First-principles data

K3AgF7 (Cm) was studied in r²SCAN, where its formation energy relative to the convex hull equals 43 meV per atom, its E_coh equals 3.19 eV atom⁻¹ and its density ρ equals 3.22 g/cc.
Within r²SCAN+rVV10, In2Rb3CsI6 (C2/m) is found to have a cell volume per atom of 47.5 Å3/atom.
Within r²SCAN, a neutral Ga vacancy in YPdGa (Pnma) (Ga-rich) is found to have a formation energy without structural relaxation of 2.19 eV and a ΔM_tot of 0.0 μB.
SO2 (Fdd2) was studied in GGA-PBEsol, where its density ρ equals 1.723 g/cc, its mean nearest-neighbour (NN) spacing equals 1.449 angstrom, its unit cell dimension a equals 10.02 angstrom, its unit-cell parameter b equals 11.92 angstrom, its unit-cell edge length c equals 4.133 angstrom and its ⟨d⟩ from the S site to its 4 NNs equals 2.098 angstrom. Measurements on SO2 (phase not stated) find a density of 1.928 g/cm³ (82 K).
Zn3Au6Ca (P1) was studied in r²SCAN, where its absorptive part of the interband relative permittivity at 3 eV equals 6.9 and its absorptive part of the interband relative permittivity at 5 eV equals 4.4.
Ti vacancy in TiSn9O20 (C2/m) (in the growth that favours it most) was studied in r²SCAN with HSE06 band edges, where its E_f(q = +3, EF = E_VBM) equals 5.39 eV, its E_f(q = +1, EF = E_VBM) equals 7.36 eV, its E_f(q = 0, EF = E_VBM) equals 8.71 eV, its E_f(q = -1, EF = E_VBM) equals 10.60 eV, its E_f(q = -3, EF = E_VBM) equals 14.19 eV and its E_f(q = -4, EF = E_VBM) equals 16.65 eV.
Within r²SCAN, NiNbB2 (Pnma) is found to have an unscreened free-carrier plasma energy ħω_p of 3.73 eV, a smallest principal value of unscreened ħω_p of 3.65 eV, an energy of the lowest-lying plasmon of 22.66 eV, an αs (opaque sample) of 46 %, a visible light transmittance of a 10 nm film of 23 % and an energy width ΔE of the hyperbolic window of 0.00 eV.
Sc3InN(100) on top of As2Se3(010), fit 2 was studied in r²SCAN+rVV10, where its shortest interfacial contact distance equals 2.61 angstrom.
Holes in SrHfO3 (P4/mbm) was studied in r²SCAN + spin-orbit coupling, where its max. power factor/τ (T = 300 K) equals 20 ×10¹⁰ W/(m K² s), its max. power factor/τ (T = 600 K) equals 51 ×10¹⁰ W/(m K² s) and its max. power factor/τ (T = 900 K) equals 70 ×10¹⁰ W/(m K² s).
Al4CoSc2Ge2 (I4/mmm) was studied in r²SCAN, where its λe-ph equals 0.18, its percentage of the electron-phonon coupling constant λ from the three lowest branches equals 17 %, its SC transition temperature (Tc) equals 0.00 K, its anisotropic Tc equals 0.00 K, its phonon-enhanced Sommerfeld coefficient equals 5.5 mJ/(K² mol of formula units) and its Fermi-level density of states g(EF) summed over spin equals 0.22 per eV per atom.
The point defect F_Te in BeZnTe2 (Pmn21) (2a (0, 0.1, 0.38)) was studied in r²SCAN+rVV10 with HSE06 band edges, where its ZPL (h⁺ capture at q = 0) equals 1.36 eV, its Franck–Condon relaxation energy on hole trapping by the 0 charge state equals 0.97 eV, its average phonon energy ⟨ħω⟩ for hole trapping at a defect of charge 0 equals 16 meV, its S (Huang–Rhys, lower bound) for h⁺ capture at q = 0 equals 62.3 and its classical activation energy for non-radiative capture of a hole by the defect with charge 0 equals 0.04 eV.
Within r²SCAN, Mo3C2 (C2/m) is found to have a density ρ of 8.950 g/cc, a mean nearest-neighbour (NN) spacing of 2.118 angstrom, a unit cell dimension a of 5.209 angstrom, a unit-cell parameter b of 9.004 angstrom, a unit-cell edge length c of 5.238 angstrom and a β (conventional cell) of 109.6 deg.
Within r²SCAN+rVV10, SiBiP (Pc) is found to have an unscreened free-carrier plasma energy ħω_p of 5.10 eV, a smallest principal value of unscreened ħω_p of 0.35 eV, an energy of the lowest-lying plasmon of 1.82 eV, an extent of the optically clear region above the plasmon energy of 0.00 eV, an αs (opaque sample) of 51 % and a visible light transmittance of a 10 nm film of 46 %.
The point defect Tl_Y[0] in Tl2YNaCl6 (R-3) (pure-element reservoirs, 40-atom supercell) was studied in PET-OMat-S (machine-learned potential), where its E_f equals 6.65 eV.
Bi2MnMgS4Br2(100) surface (C2/m) (12.5 Å thin film) was studied in PBEsol+DMFT (remark: not the ground state), where its largest long-lived d-shell local moment in the paramagnetic state equals 4.814 μB and its largest instantaneous d-electron local moment equals 4.833 μB.
Within r²SCAN, MoCuCsS4 (I-4) is found to have a shear modulus of elasticity of 11 GPa and a Young's modulus of 28 GPa.
Within r²SCAN, CuNbTi (P4/nmm) is found to have a shear modulus of elasticity of 54 GPa and a Young's modulus of 145 GPa.
Within r²SCAN+U, ZnFeC2O6 (P-1) is found to have a vib. free energy (50 K) of 104 meV per atom, a vib. free energy (100 K) of 103 meV per atom, a vib. free energy (200 K) of 96 meV per atom, a vib. free energy (298 K) of 82 meV per atom, a vib. free energy (600 K) of 11 meV per atom and a vib. free energy (1000 K) of -132 meV per atom.
Ca2MgZn2 (C2/c) was studied in r²SCAN, where its mean Bader basin volume V_Bader of Ca equals 16.6 Å³, its mean Bader basin volume V_Bader of Mg equals 17.0 Å³ and its mean Bader basin volume V_Bader of Zn equals 37.7 Å³.
CoLa3Ge2 (Pnma) was studied in r²SCAN, where its La 5d contribution to N(EF) in states per eV per La atom equals 0.43, its La 4f contribution to N(EF) in states per eV per La atom equals 0.052, its Co 3d contribution to N(EF) in states per eV per Co atom equals 0.51, its Ge 4s contribution to N(EF) in states per eV per Ge atom equals 0.007 and its Ge 4p contribution to N(EF) in states per eV per Ge atom equals 0.18.
Within HSE, the point defect Cu_i in insoluble anhydrite (CaSO4) (remark: further charges may be stable) is found to have a (2+/+) thermodynamic transition level above the valence band edge of 1.54 eV, a (2+/+) thermodynamic transition level below the conduction band edge of 6.55 eV, a (+/-) thermodynamic transition level above the valence band edge of 5.72 eV and a (+/-) thermodynamic transition level below the conduction band edge of 2.37 eV.
OsFeSi4 (Cmce) (temperature: 300) was studied in Boltzmann equation in the hybrid HSE06, where its orientation-averaged phonon thermal conductivity at room temperature calculated with the HSE06 hybrid functional equals 19.83 W/m-K, its HSE06-BTE phonon thermal conductivity at room temperature, minimised over all directions equals 19.22 W/m-K, its lattice thermal conductivity anisotropy ratio κ_max/κ_min at room temperature (BTE, HSE06) equals 1.08, its average frequency-normalised phonon broadening at room temperature at the HSE06 level equals 0.4 % and its ratio of coherences' conductivity κC to total lattice thermal conductivity at room temperature (Boltzmann equation, HSE06) equals 1.92 %.
Within PET-OMAD-S (machine-learned potential), V5NbC3 (P31m) is found to have a G_VRH of 85.58 GPa, a modulus of elasticity (Hill average) of 226.2 GPa, an elastic stiffness constant C11 of 407.9 GPa, an elastic stiffness constant C12 of 114.3 GPa, an elastic stiffness constant C13 of 115.9 GPa and an elastic stiffness constant C33 of 390.0 GPa.
Within WC, ZrCu2Al (P63/mmc) is found to have a DOS near EF (about ±0.2 eV) of 0.389 states/eV per atom.